DFT results

According to r²SCAN, orthorhombic Y2Ge5 [Pmmn] has a density of states at the Fermi energy of 0.33 per eV per atom.
According to r2SCAN+rVV10 with HSE06 band edges, Pb on Bi's site in BiSbTe3 [P2/m] (in the growth that favours it most) has a defect formation energy E^f for a mid-gap Fermi level of -0.02 eV.
According to r2SCAN+rVV10, tetragonal SnGaAgS4 [I-4] (T = 600 K) has a median phonon MFP for thermal transport of 24 nm, a κ-weighted median phonon speed of 1.8 km/s and a τ_median of heat-conducting phonons of 12 ps.
At the r2SCAN + SOC level, monoclinic SnCaBa2S4 [P2/m] shows a Seebeck coefficient S of the undoped material at 900 K of -412 μV K⁻¹.
According to r²SCAN, monoclinic BaO4 [P21/c] has a vib. free energy (50 K) of 53 meV atom⁻¹, a vib. free energy (100 K) of 49 meV atom⁻¹, a vib. free energy (200 K) of 30 meV atom⁻¹, a vib. free energy (298 K) of 1 meV atom⁻¹, a vib. free energy (600 K) of -125 meV atom⁻¹ and a vib. free energy (1000 K) of -348 meV atom⁻¹.
According to HSE06, rhombohedral Ga12Bi2Sr6O27 [R3] has a theoretical smallest direct gap of 4.45 eV, a theoretical SOC-corrected band gap of 4.13 eV and a theoretical minimum vertical band gap in the presence of SOC of 4.15 eV.
At the r2SCAN+rVV10 level, tetragonal PdLa5Se8 [I-4] shows a Se 4p-band center vs. VBM (occupied states) of -2.57 eV.
At the r2SCAN+rVV10 with HSE06 band edges level, P63/mmc GaS(0001) on P42/ncm AuI(001) shows a VBM of GaS relative to AuI of -0.866 eV and a CBM of GaS relative to AuI of -0.690 eV.
According to r²SCAN, triclinic Ru4Sr4O11 [P1] has a ruthenium 4d occupation number per atom of 6.1, an E_F-referenced center of mass of the occupied Ru 4d partial DOS of -3.79 eV, an oxygen 2p occupation number per atom of 5.0 and an E_F-referenced center of mass of the occupied O 2p partial DOS of -4.60 eV.
At the a dielectric-dependent hybrid + SOC level, the interface of BaZrO3 with BiYO3, pseudomorphic on LaInO3(001) (remark: this method failed a lab check: barrier for electrons) shows a CBM of BiYO3 relative to BaZrO3 of -0.267 eV.
According to PBEsol, Ag2CoNiAl4 [P4mm] (on the lattice of Ru2CoNiAl4) has a K_0 of 215 GPa.
At the r2SCAN+rVV10 level, monoclinic C8H3BrO4Zn [P21/c] shows a zinc 3d occupation number per atom of 9.9, a Zn 3d-band center vs. VBM (occupied states) of -4.42 eV, a hydrogen 1s occupation number per atom of 0.7, a H 1s-band center vs. VBM (occupied states) of -5.56 eV, a carbon 2p occupation number per atom of 2.5 and a C 2p-band center vs. VBM (occupied states) of -4.83 eV.
According to HSE06+D3, rhombohedral YOBr [R-3m] (using the YOCl cell parameters) has a theoretical minimum direct energy gap of 5.524 eV, a Hill shear modulus of 31.25 GPa, a Hill Young's modulus E_H of 81.50 GPa, a single-crystal elastic constant C11 of 147.3 GPa, a single-crystal elastic constant C12 of 58.50 GPa and a single-crystal elastic constant C13 of 35.68 GPa.
According to HSE06, the tetragonal Sr5Sb3F (101) surface [I4/mcm] (outermost layer half a plane of Sr, subsurface Sb, from the bulk band edges) has a surface EA of 1.11 eV.
According to DD-RSH-CAM, F on O's site in Te2O5 [P21] (site 2a at 0.12 0.35 0.49) has a (+/-) level relative to the valence band maximum of 3.42 eV and a (+/-) level's depth below the conduction band minimum of 0.85 eV.
At the r2SCAN with HSE06 band edges level, monoclinic AgSnO5As [C2/c] (remark: only lower bounds) shows a p-type doping limit above the VBM of 0.40 eV and an n-type doping limit (E_CBM − E_F) of 0.30 eV.